DFT results

CoNi12Ge3 (space group P4/mmm); LDA (remark: the magnetic order is undecided); net moment per formula unit 4.58 μB
CaZnTaN₃ (space group Cc); HSE06; net moment per formula unit 0.00 μB
Th3P4-type Nd₃Te₄; LAK (remark: 4f moments left out); net moment per formula unit 0.00 μB
Ag₂MnTeO₆ (space group R3); PBEsol; net moment per formula unit 3.0 μB
Cu₅Sn₄ (space group P1); r2SCAN; net moment per formula unit 0.00 μB
CePt₂O₄ (space group I4₁/a); r2SCAN+U (remark: the magnetic order is undecided); net moment per formula unit 0.55 μB
RuNi₆Al (space group P4/mmm); PBEsol (remark: another spin order may be lower); net moment per formula unit 3.19 μB
ZnAu₂O₄ (space group I4₁/amd); r2SCAN; net moment per formula unit 0.00 μB
CuFeOSe (space group P3m1); r2SCAN (remark: not the ground state); net moment per formula unit 4.46 μB
lanthanum molybdenum sulfide (LaMo₆S₈) (space group R3̄); r2SCAN; net moment per formula unit 0.00 μB
(NH₄)₂(H₃PO₄)(SO₄) (space group Pc); r2SCAN+rVV10; net moment per formula unit 0.00 μB
La₂MgCo₂ (space group P4/mbm); r2SCAN; net moment per formula unit 0.00 μB